First-principles data

According to SevenNet-0 (machine-learned potential), Zr2PdSi2 (C2/m) has a cell volume of 347.9 Å³ and a number of formula units Z of 4.

According to DFT (r2SCAN), Zr5Ir2In4 (Pbam) has a unit-cell volume (Z = 2) of 456.3 Å³.

At the DFT (r2SCAN) level, La3Sn4 (Cmcm) shows a unit cell volume (28 atoms) of 877.5 Å³.

According to TM, the calcium cadmium oxide Ca₂CdO₃ (Immm) has a cell volume V (12 atoms) of 163.4 Å³ and a volume per atom of 13.62 Å³.

According to DFT (r2SCAN), WCoNi₂ intermetallic (I4/mmm) has a conventional cell volume of 91.81 Å³ and a number of formula units Z of 2.

According to DFT (r2SCAN), the europium cobalt phosphide Eu₂Co₁₂P₇ (P-6) has a conventional cell volume (21 atoms) of 253.7 Å³ and a volume per atom of 12.08 Å³.

At the MACE-MPA-0 (machine-learned potential) level, Ag1 Ba1 In1 S1 Se2 (Cmcm) shows a unit cell volume of 624.6 Å³ and a number of atoms in the cell of 24.

At the DFT (r2SCAN) level, B2 H8 Pb1 (Pa-3) shows a volume of the conventional unit cell of 408.8 Å³, a number of formula units Z of 4 and a volume per atom of 9.290 Å³.

At the DFT (r2SCAN) level, the zinc beryllium sulfide ZnBeS₂ (P3m1) shows a volume of the unit cell (Z = 2) of 136.1 Å³.

According to vdW-DF-C09, the lead titanium tin oxide Pb₂TiSnO₆ (P4mm) has a unit cell volume (Z = 1) of 133.1 Å³.

At the DFT (r2SCAN) level, the calcium beryllium titanium oxide CaBeTi₂O₆ (Pmc2₁) shows a unit-cell volume of 205.4 Å³ and a number of atoms in the cell of 20.

At the DFT (r2SCAN) level, RbBF4 (Cmcm) shows a volume of the conventional unit cell of 432.7 Å³ and a number of formula units Z of 4.

At the rev-vdW-DF2 level, NiO (P4/nmm) shows a unit cell volume of 41.47 Å³ and a number of formula units Z of 2.

According to DFT-PBE, chromium gallium carbide (P6₃/mmc) has a unit-cell volume of 89.76 Å³, a number of formula units Z of 2 and a volume per atom of 11.22 Å³.

According to DFT-PBEsol, the aluminum gallium nitride AlGa₇N₈ (P3m1) has a unit cell volume of 180.1 Å³, a number of formula units Z of 1 and a volume per atom of 11.26 Å³.

According to PET-OMAD-S (machine-learned potential), B1 N2 Sc1 (R3m) has a cell volume V (hexagonal axes) of 118.1 Å³ and a number of atoms in the cell of 12.

According to DFT-PBEsol, AuInSe2 (C2) has a unit cell volume of 204.3 Å³, a number of atoms in the cell of 8 and a volume per atom of 25.54 Å³.

According to DFT-PBEsol, fcc platinum has a unit-cell volume of 59.90 Å³, a number of atoms in the cell of 4 and a volume per atom of 14.97 Å³.

At the MACE-MPA-0 (machine-learned potential) level, WCo₅ intermetallic (Cmmm) shows a unit-cell volume of 136.6 Å³ and a number of atoms in the cell of 12.

According to rVV10, Ge1 S1 Se3 Sn1 (P3m1) has a conventional cell volume (6 atoms) of 147.0 Å³.

According to DFT (r2SCAN), YRuO3 (Pnma) has a unit cell volume of 228.5 Å³, a number of formula units Z of 4 and a volume per atom of 11.43 Å³.

At the DFT (LDA) level, As4Se3SBr4 (Cm) shows a unit cell volume of 583.7 Å³ and a number of atoms in the cell of 24.

At the revPBE level, Al (Fmmm) shows a volume of the conventional unit cell of 151.4 Å³ and a number of atoms in the cell of 8.

At the GAM level, Ti₃Pd₄ intermetallic (I4/mmm) shows a volume of the unit cell of 225.5 Å³, a number of formula units Z of 2 and a volume per atom of 16.11 Å³.

According to r2SCAN+rVV10, Br2 Ca2 Ni1 O2 (I4/mmm) has a unit cell volume (14 atoms) of 250.6 Å³.

At the MS2 level, linnaeite (tricobalt tetrasulfide) shows a volume of the unit cell (Z = 8) of 863.0 Å³.

At the r2SCAN+U level, Ac2MnSnO6 (C2/m) shows a unit cell volume (Z = 2) of 281.6 Å³.

According to DFT-PBEsol, Sr₅In intermetallic (R32) has a conventional cell volume (hexagonal axes) of 784.5 Å³ and a number of atoms in the cell of 18.

At the DFT-PBEsol level, the molybdenum nickel silicide MoNi₂Si₂ (P4/mbm) shows a volume of the unit cell (10 atoms) of 117.8 Å³ and a volume per atom of 11.78 Å³.

According to optB86b-vdW, Bi4GeTe7 (P-3m1) has a cell volume (Z = 1) of 399.7 Å³.

At the DFT (r2SCAN) level, the tungsten iron silicide WFeSi (Pnma) shows a unit cell volume of 154.3 Å³ and a number of formula units Z of 4.

At the r2SCAN+rVV10 level, H1 Te2 V1 (P6₃/mmc) shows a conventional cell volume of 153.0 Å³ and a number of formula units Z of 2.